First-principles data

Within MACE-MPA-0 (machine-learned potential), monoclinic Zr₃NbW₂N₆ [Cm] is found to have a cell volume V of 277.6 Å³, a number of atoms in the cell of 24 and a volume per atom of 11.57 Å³.

Within r²SCAN+rVV10, tetragonal Tl₂CaSnTe₄ [I4̄2m] is found to have a cell volume V of 537.9 Å³ and a number of atoms in the cell of 16.

Within GGA-PBEsol, tetragonal YRh₂P₂ [P4/nmm] is found to have a cell volume V (10 atoms) of 156.6 Å³.

Within r²SCAN, MnS [P4/nmm] is found to have a cell volume V (4 atoms) of 83.92 Å³.

orthorhombic MnAlTi₅TaO₁₆ [Cmm2] was studied in r²SCAN+U, where its cell volume V (Z = 2) equals 493.9 Å³ and its volume per atom equals 10.29 Å³.

Within r²SCAN+rVV10, KBaCuTeO6 [Imm2] is found to have a cell volume V (Z = 2) of 316.6 Å³ and a volume per atom of 15.83 Å³.

Within r²SCAN, Li3Pu2Rh4 [I4/mmm] is found to have a cell volume V of 293.8 Å³, a number of atoms in the cell of 18 and a volume per atom of 16.32 Å³.

orthorhombic Sc₂S₃ [Fddd] was studied in GGA-PBEsol, where its cell volume V (Z = 16) equals 1642 Å³ and its volume per atom equals 20.53 Å³.

Within PET-OMat-S (machine-learned potential), Pt3Rh [P63/mmc] is found to have a cell volume V (8 atoms) of 122.5 Å³.

tetragonal ordered Hf₀.₈Zr₀.₂Ag [P4/mmm] was studied in HSE12s, where its cell volume V (10 atoms) equals 197.4 Å³.

Within PET-OMAD-S (machine-learned potential), SnPb3 [Pm-3m] is found to have a cell volume V of 116.4 Å³ and a number of formula units Z of 1.

Within HSE, monoclinic LaGd₃Y₄Bi₄ [C2/m] is found to have a cell volume V of 725.7 Å³, a number of formula units Z of 2 and a volume per atom of 30.24 Å³.